When Ca₂InLaN (P4/mmm, No. 123) is calculated with r²SCAN+rVV10, the In 5p PDOS per atom integrated over occupied states is 2.9, the mean energy of the filled indium 5p states measured from the Fermi level is -0.68 eV, the N 2p PDOS per atom integrated over occupied states is 4.5 and the mean energy of the filled nitrogen 2p states measured from the Fermi level is -2.11 eV.
We ran r²SCAN+U on KCo3Fe(PO4)3 (Pnnm) and found that its K 3p PDOS per atom integrated over occupied states is 6.0, its occupied K 3p band center relative to the valence band maximum is -12.87 eV, its Co 3d PDOS per atom integrated over occupied states is 7.2, its occupied Co 3d band center relative to the valence band maximum is -3.56 eV, its Fe 3d PDOS per atom integrated over occupied states is 6.2 and its occupied Fe 3d band center relative to the valence band maximum is -3.34 eV.
When Ta2O5 (C2/m) is calculated with r²SCAN+rVV10, the Ta 5d PDOS per atom integrated over occupied states is 2.3, the occupied Ta 5d band center relative to the valence band maximum is -4.13 eV, the O 2p PDOS per atom integrated over occupied states is 4.9 and the occupied O 2p band center relative to the valence band maximum is -2.81 eV.
When Ba₃EuO₉Pa₂ (C2, No. 5) is calculated with DFT-r2SCAN, the Ba 5p PDOS per atom integrated over occupied states is 5.8, the occupied Ba 5p band center relative to the valence band maximum is -14.64 eV, the Eu 5d PDOS per atom integrated over occupied states is 1.0, the occupied Eu 5d band center relative to the valence band maximum is -5.42 eV, the Eu 4f PDOS per atom integrated over occupied states is 6.8 and the occupied Eu 4f band center relative to the valence band maximum is -0.18 eV.
When Gd2GeO5 (Pnma) is calculated with DFT-r2SCAN, the Ge 4p PDOS per atom integrated over occupied states is 1.0, the occupied Ge 4p band center relative to the valence band maximum is -4.17 eV, the O 2p PDOS per atom integrated over occupied states is 4.9 and the occupied O 2p band center relative to the valence band maximum is -2.13 eV.
When Zn3AsI3 (Pm) is calculated with r²SCAN+rVV10, the I 5p PDOS per atom integrated over occupied states is 5.5 and the occupied I 5p band center relative to the valence band maximum is -2.67 eV.
When CaSiSr (P4/nmm, No. 129) is calculated with DFT-r2SCAN, the Si 3p PDOS per atom integrated over occupied states is 4.4 and the occupied Si 3p band center relative to the valence band maximum is -0.91 eV.
When FePt (I4₁/amd, No. 141) is calculated with DFT-r2SCAN, the Fe 3d PDOS per atom integrated over occupied states is 6.5, the mean energy of the filled iron 3d states measured from the Fermi level is -3.49 eV, the Pt 5d PDOS per atom integrated over occupied states is 9.0 and the mean energy of the filled platinum 5d states measured from the Fermi level is -3.89 eV.
We ran DFT-r2SCAN on ordered Y₂ZnGa₀.₅Al₀.₅ (R3̄m, No. 166) and found that its Ga 4p PDOS per atom integrated over occupied states is 2.6, its mean energy of the filled gallium 4p states measured from the Fermi level is -1.79 eV, its Al 3p PDOS per atom integrated over occupied states is 2.6 and its mean energy of the filled aluminum 3p states measured from the Fermi level is -1.87 eV.
When CLa₂Ru₂Zn₂ (C2/m, No. 12) is calculated with DFT-r2SCAN, the La 5d PDOS per atom integrated over occupied states is 2.3, the mean energy of the filled lanthanum 5d states measured from the Fermi level is -2.27 eV, the La 4f PDOS per atom integrated over occupied states is 0.2, the mean energy of the filled lanthanum 4f states measured from the Fermi level is -1.82 eV, the Ru 4d PDOS per atom integrated over occupied states is 7.4 and the mean energy of the filled ruthenium 4d states measured from the Fermi level is -2.48 eV.
When GeK₂O₉Si₃ (P6₃/m, No. 176) is calculated with DFT-r2SCAN, the K 3p PDOS per atom integrated over occupied states is 6.0, the occupied K 3p band center relative to the valence band maximum is -11.46 eV, the Ge 4s PDOS per atom integrated over occupied states is 0.6, the occupied Ge 4s band center relative to the valence band maximum is -8.39 eV, the Ge 4p PDOS per atom integrated over occupied states is 1.0 and the occupied Ge 4p band center relative to the valence band maximum is -5.23 eV.
When Zr4W3 (P6/mmm) is calculated with DFT-r2SCAN, the Zr 4d PDOS per atom integrated over occupied states is 3.1, the mean energy of the filled zirconium 4d states measured from the Fermi level is -1.43 eV, the W 5d PDOS per atom integrated over occupied states is 5.0 and the mean energy of the filled tungsten 5d states measured from the Fermi level is -2.01 eV.